Computed values

Formula & Space group & Case & Method & Work function [eV] \\
\hline
Y$_5$Ir$_4$In(1 1 0) slab & No. 123 & film thickness 7.1 Å & DFT (PBEsol) & 3.62 \\
Pd2Ag7 & P-31m & (0001) surface, 6.9 Å film & DFT (PBEsol) & 4.73 \\